First-principles data

At the r²SCAN level, CaCuBi (space group F-43m) shows a modulus of rigidity of 34 GPa and a Young's modulus of 83 GPa.
According to r²SCAN+rVV10, MoB₂Te₄ (space group #187) has a modulus of rigidity of 32 GPa and a Young's modulus of 77 GPa.
At the r²SCAN level, Rb₂W₃O₉(TeO₃) (space group #159) shows a modulus of rigidity of 27.0 GPa, a Young's modulus of 70.0 GPa, a Poisson coefficient of 0.30, a D_calc of 6.11 g/cc, an inverse volume compressibility of 47.1 GPa and an elastic anisotropy index Aᵁ of 3.2.
According to r²SCAN+U, Tutton salt Tl₂Ni(SO₄)₂·6H₂O has a modulus of rigidity of 9.8 GPa, a Young's modulus of 26.6 GPa, a Poisson coefficient of 0.35, a D_calc of 3.82 g/cc, an inverse volume compressibility of 29.3 GPa and an elastic anisotropy index Aᵁ of 1.0.
At the r²SCAN level, Mn₃SiC (space group #63) shows a modulus of rigidity of 91 GPa and a Young's modulus of 235 GPa.
According to r²SCAN, Ti₃CuZn₁₂ (space group #123) has a modulus of rigidity of 61.5 GPa, a Young's modulus of 156 GPa, a Poisson coefficient of 0.27, a D_calc of 7.24 g/cc, an inverse volume compressibility of 113 GPa and an elastic anisotropy index Aᵁ of 0.50.
According to r²SCAN, ScTiCu₃ (space group #107) has a modulus of rigidity of 45 GPa and a Young's modulus of 120 GPa.
According to r²SCAN, Pd₄Cu₃Al₂ (space group #164) has a modulus of rigidity of 60.0 GPa, a Young's modulus of 161 GPa, a Poisson coefficient of 0.34, a D_calc of 9.25 g/cc, an inverse volume compressibility of 172 GPa and an elastic anisotropy index Aᵁ of 2.3.
According to r²SCAN+U, CaMg14NiO16 (space group Pmmm) has a modulus of rigidity of 125 GPa, a Young's modulus of 299 GPa, a Poisson coefficient of 0.19, a D_calc of 3.75 g/cc, an inverse volume compressibility of 163 GPa and an elastic anisotropy index Aᵁ of 0.10.
At the r²SCAN level, Y2HfZn6 (space group P6/mmm) shows a modulus of rigidity of 55.8 GPa, a Young's modulus of 138 GPa, a Poisson coefficient of 0.24, a D_calc of 7.42 g/cc, an inverse volume compressibility of 85.7 GPa and an elastic anisotropy index Aᵁ of 0.37.
According to r²SCAN, Nb₁₁Ga₄ (space group #10) has a modulus of rigidity of 75 GPa and a Young's modulus of 196 GPa.
According to r²SCAN, hexagonal InGaO3 (space group P63/mmc) has a modulus of rigidity of 83.0 GPa, a Young's modulus of 218 GPa, a Poisson coefficient of 0.32, a D_calc of 6.71 g/cc, an inverse volume compressibility of 198 GPa and an elastic anisotropy index Aᵁ of 0.16.
At the r²SCAN level, V₂Mn₃Ge (space group #164) shows a modulus of rigidity of 79 GPa and a Young's modulus of 193 GPa.
At the r²SCAN+rVV10 level, C₅H₈ClN₃ (space group #12) shows a modulus of rigidity of 5.5 GPa, a Young's modulus of 14.9 GPa, a Poisson coefficient of 0.35, a D_calc of 1.51 g/cc, an inverse volume compressibility of 14.6 GPa and an elastic anisotropy index Aᵁ of 2.3.
At the r²SCAN level, Sc₈C₄N (space group #166) shows a modulus of rigidity of 72.8 GPa, a Young's modulus of 179 GPa, a Poisson coefficient of 0.23, a D_calc of 3.40 g/cc, an inverse volume compressibility of 110 GPa and an elastic anisotropy index Aᵁ of 0.42.
At the r²SCAN level, BaRhRuO6 (space group P312) shows a modulus of rigidity of 35.6 GPa, a Young's modulus of 95.0 GPa, a Poisson coefficient of 0.34, a D_calc of 5.44 g/cc, an inverse volume compressibility of 85.3 GPa and an elastic anisotropy index Aᵁ of 1.5.
At the r²SCAN+U level, triuranium octoxide (space group #40) shows a modulus of rigidity of 51.3 GPa, a Young's modulus of 139 GPa, a Poisson coefficient of 0.35, a D_calc of 8.32 g/cc, an inverse volume compressibility of 153 GPa and an elastic anisotropy index Aᵁ of 4.9. In the lab, U3O8 (Amm2) shows a Young's modulus of 172.2 GPa (293 K). In the lab, U3O8 (α, Amm2) shows a density of 8.3 g/cm³ (theoretical density).
At the r²SCAN+rVV10 level, Ca₃BN₂I₃ (space group #155) shows a modulus of rigidity of 14.4 GPa, a Young's modulus of 36.5 GPa, a Poisson coefficient of 0.27, a D_calc of 3.65 g/cc, an inverse volume compressibility of 25.9 GPa and an elastic anisotropy index Aᵁ of 0.43.
At the r²SCAN level, SrCrTeO₆ (space group #149) shows a modulus of rigidity of 46.9 GPa, a Young's modulus of 123 GPa, a Poisson coefficient of 0.30, a D_calc of 4.93 g/cc, an inverse volume compressibility of 95.1 GPa and an elastic anisotropy index Aᵁ of 1.4.
According to r²SCAN+U, BaSr₇Mn₃Ti₅O₂₄ (space group #8) has a modulus of rigidity of 121 GPa, a Young's modulus of 297 GPa, a Poisson coefficient of 0.23, a D_calc of 5.46 g/cc, an inverse volume compressibility of 183 GPa and an elastic anisotropy index Aᵁ of 0.01.
At the r²SCAN+rVV10 level, UO2(SeO3) (space group P21/m) shows a modulus of rigidity of 24.1 GPa, a Young's modulus of 58.6 GPa, a Poisson coefficient of 0.22, a D_calc of 6.36 g/cc, an inverse volume compressibility of 25.9 GPa and an elastic anisotropy index Aᵁ of 7.0.
At the r²SCAN level, Sc4ON (space group Imma) shows a modulus of rigidity of 61.0 GPa, a Young's modulus of 155 GPa, a Poisson coefficient of 0.27, a D_calc of 3.71 g/cc, an inverse volume compressibility of 112 GPa and an elastic anisotropy index Aᵁ of 1.3.
At the r²SCAN level, Ti₂CoZn₂ (space group #139) shows a modulus of rigidity of 62.3 GPa, a Young's modulus of 159 GPa, a Poisson coefficient of 0.28, a D_calc of 6.61 g/cc, an inverse volume compressibility of 119 GPa and an elastic anisotropy index Aᵁ of 0.97.
According to r²SCAN+rVV10, Zn2InPSe2 (space group P3m1) has a modulus of rigidity of 30 GPa and a Young's modulus of 79 GPa.
According to r²SCAN+rVV10, AlGeTe (space group P-3m1) has a modulus of rigidity of 21 GPa and a Young's modulus of 52 GPa.
According to r²SCAN+rVV10, C₁₃H₁₇BCl₂N₂ (space group #9) has a modulus of rigidity of 4.2 GPa, a Young's modulus of 11.1 GPa, a Poisson coefficient of 0.33, a D_calc of 1.39 g/cc, an inverse volume compressibility of 10.4 GPa and an elastic anisotropy index Aᵁ of 0.67.
According to r²SCAN+U, Co3Al2Si3O12 (space group Ia-3d) has a modulus of rigidity of 95 GPa and a Young's modulus of 244 GPa.
At the r²SCAN+rVV10 level, PtSnTe (space group #29) shows a modulus of rigidity of 62 GPa and a Young's modulus of 157 GPa.
According to r²SCAN+rVV10, Cs₂Mg(SCN)₄·2H₂O (space group #15) has a modulus of rigidity of 8.3 GPa, a Young's modulus of 21.9 GPa, a Poisson coefficient of 0.31, a D_calc of 2.58 g/cc, an inverse volume compressibility of 19.1 GPa and an elastic anisotropy index Aᵁ of 2.5.
According to r²SCAN, Ca2Ru3O8 (space group C2/m) has a modulus of rigidity of 47.5 GPa, a Young's modulus of 128 GPa, a Poisson coefficient of 0.34, a D_calc of 5.11 g/cc, an inverse volume compressibility of 134 GPa and an elastic anisotropy index Aᵁ of 0.60.
At the r²SCAN+rVV10 level, KLaCu₂Sb₂S₆ (space group #31) shows a modulus of rigidity of 18 GPa and a Young's modulus of 46 GPa.
At the r²SCAN level, Ti₅Si₂C₃ (space group #166) shows a modulus of rigidity of 142 GPa and a Young's modulus of 340 GPa.